Calculated properties

CrP2O7 (space group P21/c) | r²SCAN+U shifted to the HSE06 gap | calculated absorption onset energy minus bandgap: 0.07 eV | photon energy at which the direct absorption coefficient reaches 10 μm⁻¹: 2.28 eV | coefficient of direct absorption for 589 nm light: 0.00 per μm | photovoltaic efficiency limit of a 0.5 μm film from direct optical transitions: 17.8 %
C₃₆H₃₀N₄ (space group P1̄, triclinic) | r²SCAN+rVV10 shifted to the HSE06 gap | calculated absorption onset energy minus bandgap: 0.03 eV | photon energy at which the direct absorption coefficient reaches 10 μm⁻¹: 1.08 eV | photovoltaic efficiency limit of a 0.5 μm film from direct optical transitions: 19.8 %
NaTlAg₂Te₂ (space group P3̄m1, trigonal) | r²SCAN+rVV10 shifted to the HSE06 gap | calculated absorption onset energy minus bandgap: 0.04 eV | photon energy at which the direct absorption coefficient reaches 10 μm⁻¹: 2.37 eV | coefficient of direct absorption for 589 nm light: 8.4 per μm | photovoltaic efficiency limit of a 0.5 μm film from direct optical transitions: 30.5 %
RbSrVS₄ (space group P2₁/m, monoclinic) | r²SCAN+rVV10 shifted to the HSE06 gap | calculated absorption onset energy minus bandgap: 0.31 eV | photon energy at which the direct absorption coefficient reaches 10 μm⁻¹: 2.81 eV | coefficient of direct absorption for 589 nm light: 0.00 per μm | photovoltaic efficiency limit of a 0.5 μm film from direct optical transitions: 8.0 %
LaMg₂MnN₄ (space group Pmn2₁, orthorhombic) | r²SCAN shifted to the HSE06 gap | calculated absorption onset energy minus bandgap: 0.09 eV | photon energy at which the direct absorption coefficient reaches 10 μm⁻¹: 2.51 eV | coefficient of direct absorption for 589 nm light: 0.00 per μm | photovoltaic efficiency limit of a 0.5 μm film from direct optical transitions: 18.7 %
Rb2CuICl3 (space group Aea2) | r²SCAN+rVV10 shifted to the HSE06 gap | calculated absorption onset energy minus bandgap: 0.13 eV | photon energy at which the direct absorption coefficient reaches 10 μm⁻¹: 2.76 eV | coefficient of direct absorption for 589 nm light: 0.00 per μm | photovoltaic efficiency limit of a 0.5 μm film from direct optical transitions: 12.0 %
Ba2NpO2N2 (space group I4/mmm) | r²SCAN shifted to the HSE06 gap | calculated absorption onset energy minus bandgap: 0.00 eV | photon energy at which the direct absorption coefficient reaches 10 μm⁻¹: 2.77 eV | coefficient of direct absorption for 589 nm light: 8.5 per μm | photovoltaic efficiency limit of a 0.5 μm film from direct optical transitions: 31.2 %
BaYCuCoO₅ (space group P4/nmm, tetragonal) | r²SCAN+U shifted to the HSE06 gap | calculated absorption onset energy minus bandgap: 0.34 eV | photon energy at which the direct absorption coefficient reaches 10 μm⁻¹: 3.08 eV | coefficient of direct absorption for 589 nm light: 0.00 per μm | photovoltaic efficiency limit of a 0.5 μm film from direct optical transitions: 6.0 %